First-principles data

Task: estimate the r²SCAN+rVV10 result for Y₅GeTe₅ in C2/m.
Answer: mean Bader charge (Y) 1.77 e, mean Bader charge (Ge) -2.13 e and mean Bader charge (Te) -1.34 e

Task: estimate the r²SCAN result for Ti6CoPd5 in C2/m.
Answer: mean Bader charge (Ti) 1.28 e, mean Bader charge (Co) -1.17 e and mean Bader charge (Pd) -1.30 e

Task: estimate the r²SCAN result for Sc₄MgRhIr₂ in R3̄m.
Answer: mean Bader charge (Sc) 1.53 e, mean Bader charge (Mg) 1.41 e, mean Bader charge (Rh) -1.47 e and mean Bader charge (Ir) -3.03 e

Q: What does r²SCAN give for B₈O in Cm?
A: The mean Bader charge (B) is 0.21 e and the mean Bader charge (O) is -1.67 e.

Q: What does r²SCAN give for BaSr2CaPd in P4/mmm?
A: The mean Bader charge (Ba) is 0.40 e, the mean Bader charge (Sr) is 0.97 e, the mean Bader charge (Ca) is 0.81 e and the mean Bader charge (Pd) is -3.02 e.

Q: What does r²SCAN give for BaSr₂Sn₆ in P6/mmm?
A: The mean Bader charge (Ba) is 1.24 e, the mean Bader charge (Sr) is 1.40 e and the mean Bader charge (Sn) is -0.67 e.

Q: What does r²SCAN give for Y₄Mg₃Bi in R3̄m?
A: The mean Bader charge (Y) is 1.07 e, the mean Bader charge (Mg) is -0.73 e and the mean Bader charge (Bi) is -2.10 e.

Q: What does r²SCAN give for AgPtPuO₆ in P3̄1c?
A: The mean Bader charge (Ag) is 0.94 e, the mean Bader charge (Pt) is 1.63 e, the mean Bader charge (Pu) is 2.66 e and the mean Bader charge (O) is -0.87 e.

Q: What does r²SCAN give for InAl₃P₄ in P4̄3m?
A: The mean Bader charge (In) is 0.94 e, the mean Bader charge (Al) is 2.18 e and the mean Bader charge (P) is -1.87 e.

Task: estimate the r²SCAN result for Mg₅TiIn₂ in Amm2.
Answer: mean Bader charge (Mg) 1.24 e, mean Bader charge (Ti) -0.10 e and mean Bader charge (In) -3.05 e

Task: estimate the r²SCAN result for PdIn₂ in Fm3̄m.
Answer: mean Bader charge (Pd) -0.93 e and mean Bader charge (In) 0.46 e

Q: What does r²SCAN give for BaAcGa3O7 in Cmm2?
A: The mean Bader charge (Ba) is 1.62 e, the mean Bader charge (Ga) is 1.89 e, the mean Bader charge (Ac) is 2.35 e and the mean Bader charge (O) is -1.38 e.

Task: estimate the r²SCAN result for RuRh₅ in P4/mmm.
Answer: mean Bader charge (Ru) 0.18 e and mean Bader charge (Rh) -0.04 e

Task: estimate the r²SCAN result for MoFe4Cu in F-43m.
Answer: mean Bader charge (Mo) 0.50 e, mean Bader charge (Fe) -0.10 e and mean Bader charge (Cu) -0.12 e

Task: estimate the r²SCAN result for Ti5PdZn2 in I4/mmm.
Answer: mean Bader charge (Ti) 0.83 e, mean Bader charge (Pd) -2.16 e and mean Bader charge (Zn) -1.00 e

Task: estimate the r²SCAN+U result for AgCoPtO₄ in Imma.
Answer: mean Bader charge (Ag) 0.72 e, mean Bader charge (Co) 1.50 e, mean Bader charge (Pt) 1.51 e and mean Bader charge (O) -0.93 e

Q: What does r²SCAN+rVV10 give for Cs₂LiScI₆ in P3̄m1?
A: The mean Bader charge (Cs) is 0.85 e, the mean Bader charge (Li) is 0.90 e, the mean Bader charge (Sc) is 1.80 e and the mean Bader charge (I) is -0.73 e.

Task: estimate the r²SCAN result for Nb₆RhC₄ in Cmcm.
Answer: mean Bader charge (Nb) 1.52 e, mean Bader charge (Rh) -1.65 e and mean Bader charge (C) -1.87 e

Q: What does r²SCAN give for Sc3PdPt2In3 in P-62m?
A: The mean Bader charge (Sc) is 1.63 e, the mean Bader charge (Pd) is -1.16 e, the mean Bader charge (Pt) is -1.86 e and the mean Bader charge (In) is 0.00 e.

Q: What does r²SCAN give for LaAuZn₂Ge in I4mm?
A: The mean Bader charge (La) is 1.60 e, the mean Bader charge (Au) is -1.21 e, the mean Bader charge (Zn) is 0.20 e and the mean Bader charge (Ge) is -0.79 e.

Q: What does r²SCAN+rVV10 give for Na₂Tl₃AgCl₆ in C2/m?
A: The mean Bader charge (Na) is 0.88 e, the mean Bader charge (Tl) is 0.71 e, the mean Bader charge (Ag) is 0.62 e and the mean Bader charge (Cl) is -0.75 e.

Task: estimate the r²SCAN result for LaMgPd₂Ge₂ in P3̄m1.
Answer: mean Bader charge (La) 1.57 e, mean Bader charge (Mg) 1.61 e, mean Bader charge (Pd) -1.03 e and mean Bader charge (Ge) -0.56 e

Q: What does r²SCAN give for Sr₂AgAu in Pmc2₁?
A: The mean Bader charge (Sr) is 1.32 e, the mean Bader charge (Ag) is -1.13 e and the mean Bader charge (Au) is -1.50 e.

Q: What does r²SCAN+U give for wolframite-type iron vanadate?
A: The mean Bader charge (Fe) is 1.98 e, the mean Bader charge (V) is 2.39 e and the mean Bader charge (O) is -1.09 e.